Sr₂Pt₃Zn₆ (space group P-62m, no. 189) / r²SCAN / Re εr at 633 nm wavelength -11 / optical dielectric constant (imaginary part, 633 nm) 14
CdZn3Te4 (space group R3m) / PET-OMat-S (machine-learned potential) / atomic volume 31 Å³/atom
Ag₂In₂Te₃Se (space group C2, no. 5), positive charge carriers (holes) / HSE06 + SOC / peak τ-scaled power factor σS²/τ at 300 K 5.4 ×10¹⁰ W/(m K² s) / peak τ-scaled power factor σS²/τ at 600 K 16 ×10¹⁰ W/(m K² s) / peak τ-scaled power factor σS²/τ at 900 K 30 ×10¹⁰ W/(m K² s)
Rb3BO3 (space group R-3c), start: r²SCAN, carriers: both / G₀W₀@r2SCAN, with spin-orbit coupling where it matters, averaged at 300 K / G0W0 avg. electron mass m* 0.57 m_e / average effective mass of holes in one-shot GW 6.00 m_e